We ran DFT (r2SCAN) on Y2Pd3 [Cmce] and found that its orbital-resolved DOS at EF for Y 4d (eV⁻¹ per Y atom) is 0.67 and its orbital-resolved DOS at EF for Pd 4d (eV⁻¹ per Pd atom) is 0.16.
When intermetallic Ti3Ir2In3 [P-62m] is calculated with DFT (r2SCAN), the orbital-resolved DOS at EF for Ti 3d (eV⁻¹ per Ti atom) is 0.51, the orbital-resolved DOS at EF for Ir 5d (eV⁻¹ per Ir atom) is 0.11, the orbital-resolved DOS at EF for In 5s (eV⁻¹ per In atom) is 0.014 and the orbital-resolved DOS at EF for In 5p (eV⁻¹ per In atom) is 0.12.
We ran DFT (r2SCAN) on intermetallic W2MoCr [P4/mmm] and found that its orbital-resolved DOS at EF for W 5d (eV⁻¹ per W atom) is 0.27, its orbital-resolved DOS at EF for Mo 4d (eV⁻¹ per Mo atom) is 0.51 and its orbital-resolved DOS at EF for Cr 3d (eV⁻¹ per Cr atom) is 0.72.
We ran DFT (r2SCAN) on Ti4TaNi5Sn5 [R3m] and found that its orbital-resolved DOS at EF for Ti 3d (eV⁻¹ per Ti atom) is 0.45, its orbital-resolved DOS at EF for Ta 5d (eV⁻¹ per Ta atom) is 0.71, its orbital-resolved DOS at EF for Ni 3d (eV⁻¹ per Ni atom) is 0.25, its orbital-resolved DOS at EF for Sn 5s (eV⁻¹ per Sn atom) is 0.003 and its orbital-resolved DOS at EF for Sn 5p (eV⁻¹ per Sn atom) is 0.10.
We ran DFT (r2SCAN) on intermetallic La2RuIr3Ga4 [P-4m2] and found that its orbital-resolved DOS at EF for La 5d (eV⁻¹ per La atom) is 0.46, its orbital-resolved DOS at EF for La 4f (eV⁻¹ per La atom) is 0.070, its orbital-resolved DOS at EF for Ru 4d (eV⁻¹ per Ru atom) is 0.59, its orbital-resolved DOS at EF for Ir 5d (eV⁻¹ per Ir atom) is 0.46, its orbital-resolved DOS at EF for Ga 4s (eV⁻¹ per Ga atom) is 0.062 and its orbital-resolved DOS at EF for Ga 4p (eV⁻¹ per Ga atom) is 0.41.
We ran DFT (r2SCAN) on intermetallic Ca2PdZn3 [R-3m] and found that its orbital-resolved DOS at EF for Ca 3d (eV⁻¹ per Ca atom) is 0.69, its orbital-resolved DOS at EF for Pd 4d (eV⁻¹ per Pd atom) is 0.18 and its orbital-resolved DOS at EF for Zn 3d (eV⁻¹ per Zn atom) is 0.010.
When Sc2NiAuC (scandium nickel gold carbide) [P4/mmm] is calculated with DFT (r2SCAN), the orbital-resolved DOS at EF for Sc 3d (eV⁻¹ per Sc atom) is 0.68, the orbital-resolved DOS at EF for Ni 3d (eV⁻¹ per Ni atom) is 0.82, the orbital-resolved DOS at EF for Au 5d (eV⁻¹ per Au atom) is 0.048 and the orbital-resolved DOS at EF for C 2p (eV⁻¹ per C atom) is 0.33.
We ran r²SCAN+rVV10 on Sr3Zn2As4 [C2/m] and found that its orbital-resolved DOS at EF for Sr 4d (eV⁻¹ per Sr atom) is 0.083, its orbital-resolved DOS at EF for Zn 3d (eV⁻¹ per Zn atom) is 0.004, its orbital-resolved DOS at EF for As 4s (eV⁻¹ per As atom) is 0.010 and its orbital-resolved DOS at EF for As 4p (eV⁻¹ per As atom) is 0.14.